First-principles data

DFT-r2SCAN run on orthorhombic Dy3Zn11 [No. 71] finished: Dy 5d projected DOS at the Fermi level (states/eV per Dy atom) = 1.04, Zn 3d projected DOS at the Fermi level (states/eV per Zn atom) = 0.010
DFT-r2SCAN run on cubic AuInGa [No. 216] finished: Au 5d projected DOS at the Fermi level (states/eV per Au atom) = 0.075, In 5s projected DOS at the Fermi level (states/eV per In atom) = 0.093, In 5p projected DOS at the Fermi level (states/eV per In atom) = 0.26, Ga 4s projected DOS at the Fermi level (states/eV per Ga atom) = 0.082, Ga 4p projected DOS at the Fermi level (states/eV per Ga atom) = 0.32
DFT-r2SCAN run on tetragonal Hf2NbRh [No. 123] finished: Hf 5d projected DOS at the Fermi level (states/eV per Hf atom) = 0.69, Nb 4d projected DOS at the Fermi level (states/eV per Nb atom) = 1.80, Rh 4d projected DOS at the Fermi level (states/eV per Rh atom) = 0.31
DFT-r2SCAN run on cubic MnCoNiIn [No. 216] finished: Mn 3d projected DOS at the Fermi level (states/eV per Mn atom) = 0.29, Co 3d projected DOS at the Fermi level (states/eV per Co atom) = 0.33, Ni 3d projected DOS at the Fermi level (states/eV per Ni atom) = 0.21, In 5s projected DOS at the Fermi level (states/eV per In atom) = 0.038, In 5p projected DOS at the Fermi level (states/eV per In atom) = 0.23
r2SCAN+rVV10 run on orthorhombic Sr2Pd3Sb3 [No. 71] finished: Sr 4d projected DOS at the Fermi level (states/eV per Sr atom) = 0.19, Pd 4d projected DOS at the Fermi level (states/eV per Pd atom) = 0.21, Sb 5s projected DOS at the Fermi level (states/eV per Sb atom) = 0.025, Sb 5p projected DOS at the Fermi level (states/eV per Sb atom) = 0.33
DFT-r2SCAN run on rhombohedral Sc4RhAgGa2 [No. 166] finished: Sc 3d projected DOS at the Fermi level (states/eV per Sc atom) = 0.62, Rh 4d projected DOS at the Fermi level (states/eV per Rh atom) = 0.55, Ag 4d projected DOS at the Fermi level (states/eV per Ag atom) = 0.098, Ga 4s projected DOS at the Fermi level (states/eV per Ga atom) = 0.026, Ga 4p projected DOS at the Fermi level (states/eV per Ga atom) = 0.41
r2SCAN+rVV10 run on monoclinic Na3PaTi2Te6 [No. 12] finished: Pa 6d projected DOS at the Fermi level (states/eV per Pa atom) = 0.025, Pa 5f projected DOS at the Fermi level (states/eV per Pa atom) = 0.49, Ti 3d projected DOS at the Fermi level (states/eV per Ti atom) = 0.34, Te 5s projected DOS at the Fermi level (states/eV per Te atom) = 0.001, Te 5p projected DOS at the Fermi level (states/eV per Te atom) = 0.016
DFT-r2SCAN run on orthorhombic HfZr2Ni4Ge4 [No. 71] finished: Hf 5d projected DOS at the Fermi level (states/eV per Hf atom) = 0.28, Zr 4d projected DOS at the Fermi level (states/eV per Zr atom) = 0.35, Ni 3d projected DOS at the Fermi level (states/eV per Ni atom) = 0.42, Ge 4s projected DOS at the Fermi level (states/eV per Ge atom) = 0.014, Ge 4p projected DOS at the Fermi level (states/eV per Ge atom) = 0.16
DFT-r2SCAN run on Rh2NiSi [Fm-3m] finished: Rh 4d projected DOS at the Fermi level (states/eV per Rh atom) = 0.48, Ni 3d projected DOS at the Fermi level (states/eV per Ni atom) = 1.06, Si 3p projected DOS at the Fermi level (states/eV per Si atom) = 0.095
DFT-r2SCAN run on Y3RhPt2Ga2Sn [Amm2] finished: Y 4d projected DOS at the Fermi level (states/eV per Y atom) = 0.77, Rh 4d projected DOS at the Fermi level (states/eV per Rh atom) = 0.55, Pt 5d projected DOS at the Fermi level (states/eV per Pt atom) = 0.17, Ga 4s projected DOS at the Fermi level (states/eV per Ga atom) = 0.027, Ga 4p projected DOS at the Fermi level (states/eV per Ga atom) = 0.73, Sn 5s projected DOS at the Fermi level (states/eV per Sn atom) = 0.028
DFT-r2SCAN run on orthorhombic HfFeAl [No. 38] finished: Hf 5d projected DOS at the Fermi level (states/eV per Hf atom) = 0.71, Fe 3d projected DOS at the Fermi level (states/eV per Fe atom) = 0.63, Al 3p projected DOS at the Fermi level (states/eV per Al atom) = 0.18
DFT-r2SCAN run on Hf3Rh2CuZn3 [P-62m] finished: Hf 5d projected DOS at the Fermi level (states/eV per Hf atom) = 0.83, Rh 4d projected DOS at the Fermi level (states/eV per Rh atom) = 0.25, Cu 3d projected DOS at the Fermi level (states/eV per Cu atom) = 0.073, Zn 3d projected DOS at the Fermi level (states/eV per Zn atom) = 0.011
r2SCAN+rVV10 run on monoclinic Tl2AgHg2Br8 [No. 12] finished: Tl 6s projected DOS at the Fermi level (states/eV per Tl atom) = 0.001, Tl 6p projected DOS at the Fermi level (states/eV per Tl atom) = 0.004, Ag 4d projected DOS at the Fermi level (states/eV per Ag atom) = 0.46, Hg 5d projected DOS at the Fermi level (states/eV per Hg atom) = 0.001, Br 4p projected DOS at the Fermi level (states/eV per Br atom) = 0.16
DFT-r2SCAN run on tetragonal CePdIn5 [No. 123] finished: Ce 5d projected DOS at the Fermi level (states/eV per Ce atom) = 0.51, Ce 4f projected DOS at the Fermi level (states/eV per Ce atom) = 1.21, Pd 4d projected DOS at the Fermi level (states/eV per Pd atom) = 0.19, In 5s projected DOS at the Fermi level (states/eV per In atom) = 0.080, In 5p projected DOS at the Fermi level (states/eV per In atom) = 0.27
DFT-r2SCAN run on Ca2Pt4AuGe3 [P-4m2] finished: Ca 3d projected DOS at the Fermi level (states/eV per Ca atom) = 0.28, Pt 5d projected DOS at the Fermi level (states/eV per Pt atom) = 0.48, Au 5d projected DOS at the Fermi level (states/eV per Au atom) = 0.12, Ge 4s projected DOS at the Fermi level (states/eV per Ge atom) = 0.049, Ge 4p projected DOS at the Fermi level (states/eV per Ge atom) = 0.55
r2SCAN+rVV10 run on monoclinic CaLaBr4 [No. 15] finished: Ca 3d projected DOS at the Fermi level (states/eV per Ca atom) = 0.039, La 5d projected DOS at the Fermi level (states/eV per La atom) = 0.39, La 4f projected DOS at the Fermi level (states/eV per La atom) = 0.26, Br 4p projected DOS at the Fermi level (states/eV per Br atom) = 0.005